At the r2SCAN level, La2MnCuN [P4/mmm] shows a mean Bader basin volume (La) of 23.1 Å³, a mean Bader basin volume (Mn) of 18.4 Å³, a mean Bader basin volume (Cu) of 26.1 Å³ and a mean Bader basin volume (N) of 12.9 Å³. At the r²SCAN+rVV10 level, a-(SiO<sub>2</sub>)<sub>0.778</sub>(La<sub>2</sub>O<sub>3</sub>)<sub>0.072</sub>(ZrO<sub>2</sub>)<sub>0.111</sub>(P<sub>2</sub>O<sub>5</sub>)<sub>0.039</sub> (remark: a learned potential made the glass) shows a density of 3.143 g/cm³, a Young's modulus of 60.445 GPa, a mean coordination of the cations of 4.482, a mean bond length of 1.841 Å and a formation energy of -3.090 eV/atom. At the HSE06+D3 level, Br<sub>2</sub>FSnTl [Imm2] shows a calculated band gap of 3.60 eV. According to r²SCAN+U+rVV10, AuCl<sub>5</sub>Fe [P-1] has a mean Bader basin volume (Fe) of 11.3 Å³, a mean Bader basin volume (Au) of 22.6 Å³ and a mean Bader basin volume (Cl) of 29.8 Å³. At the r²SCAN+U and HSE06 level, Al<sub>3</sub>FeO<sub>8</sub>Sr<sub>2</sub> [P2<sub>1</sub>] shows a strongest infrared line of 756 cm-1, a strongest infrared line's intensity of 1077 km/mol, a total infrared intensity of 8720 km/mol and a highest polar longitudinal frequency of 904 cm-1. At the r2SCAN level, Pd9CuAu2 [P4/mmm] shows a spin polarisation at Fermi level of -6 %. At the G0W0 from r²SCAN, with spin-orbit coupling where it matters, averaged at 300 K, over all directions level, chalcopyrite CdGeAs2 [I-42d] (start: r²SCAN, carriers: holes) shows a mean hole mass by G0W0 of 0.19 mₑ. Experimentally, CdGeAs2 (I-42d) has a hole mass of 0.3 m_e (chalcopyrite, 300 K). At the r2SCAN level, a (010)-oriented surface of CuMg<sub>4</sub>O<sub>5</sub> [C2/m] (terminated by CuMg<sub>4</sub>O<sub>5</sub> over CuMg<sub>4</sub>O<sub>5</sub>) shows a moment within spheres of topmost atoms (Cu) of 0.64 μB. At the HSE06 level, C<sub>3</sub>Ho<sub>2</sub>O<sub>9</sub> [I2<sub>1</sub>3] (remark: 4f levels left out) shows a calculated least direct gap of 7.90 eV. According to r²SCAN+U+rVV10 shifted to the HSE06 gap, Ba<sub>2</sub>Cl<sub>6</sub>V [P2<sub>1</sub>/c] has a refractive index at long wavelengths of 1.78, an electronic permittivity of 3.18, a refractive index at 589 nm of 1.81, a birefringence at long wavelengths of 0.022, a birefringence at 589 nm of 0.023 and a Abbe number of 44. According to r2SCAN, Tb3Si2S8I [C2/c] has an elastic constant (C44) of 37.2 GPa, an elastic constant (C55) of 16.7 GPa, an elastic constant (C66) of 27.9 GPa, an elastic constant (C15) of 7.9 GPa, an elastic constant (C25) of -5.6 GPa and an elastic constant (C35) of -5.8 GPa. At the r2SCAN level, LaSn<sub>2</sub>Sr [P4/mmm] shows a states at the Fermi level per eV per atom of its element (Sr 4d) of 0.27, a states at the Fermi level per eV per atom of its element (La 5d) of 0.66, a states at the Fermi level per eV per atom of its element (La 4f) of 0.12, a states at the Fermi level per eV per atom of its element (Sn 5s) of 0.040 and a states at the Fermi level per eV per atom of its element (Sn 5p) of 0.46. According to optB88-vdW, β-GaS [P63/mmc] (+2% uniaxial strain along [11-20]) (remark: without LO-TO splitting) has a top optical phonon of 352 cm⁻¹. Measurements on unstrained GaS (β, P63/mmc) find a highest zone-centre phonon of 360.7 cm⁻¹ (293 K, A1g, Raman-active modes, Raman scattering). At the r2SCAN level, full-Heusler Pd<sub>2</sub>ScSn shows a mean Bader basin volume (Sc) of 10.5 Å³, a mean Bader basin volume (Pd) of 20.0 Å³ and a mean Bader basin volume (Sn) of 19.4 Å³. At the r2SCAN level, a (01-13)-oriented surface of Al<sub>2</sub>Co<sub>4</sub>O<sub>9</sub> [P-3c1] (spin-unpolarized) (remark: may be polar) shows a surface energy of 2.29 J/m². At the r2SCAN level, Sb-doped Ti<sub>5</sub>Si<sub>3</sub>(10-11)/Si(001) interface (Sb on Si site) (0.56×10¹⁴ cm⁻²) (remark: an idealized interface; this method failed its lab check) shows a shift of the electron barrier (doped less clean) of 0.00 eV. At the GW (G0W0 from r²SCAN) level, elpasolite cesium sodium yttrium fluoride [Fm-3m] shows a calculated band gap of 11.42 eV. According to r2SCAN, O<sub>24</sub>P<sub>6</sub>SbV<sub>3</sub> [P1] has an elastic constant (C44) of 52.6 GPa, an elastic constant (C55) of 51.2 GPa, an elastic constant (C66) of 63.5 GPa, an elastic constant (C14) of -9.0 GPa, an elastic constant (C15) of -4.2 GPa and an elastic constant (C16) of -3.3 GPa. According to r²SCAN+rVV10, GeS<sub>4</sub>Sn<sub>3</sub> [Pm] has a volume of 23.7 Å³ per atom. According to r2SCAN, As<sub>2</sub>RhSr [Cmcm] has a bulk modulus of 84 GPa. At the PET-MAD-S 1.6 (machine-learned potential) level, AsB<sub>2</sub>Sb [P3m1] shows an energy relative to the Cm order with 44% unlike pairs of 7.509 meV/atom. According to r2SCAN, Pa2H2SeS [P-3m1] has an interband ε2 (3 eV) of 3.9 and an interband ε2 (5 eV) of 9.0. At the r²SCAN+U+rVV10 level, SrTb2Fe2O7 [P42/mnm] (remark: 4f moments left out) shows a largest atomic moment of 3.86 μB, a magnetisation of 0.00 T and a lead of parallel spins over the best other order of -270 meV per magnetic atom. According to N12, Sr4Mn3ReSi4 [I-42m] has an energy of formation of -0.29 eV per atom.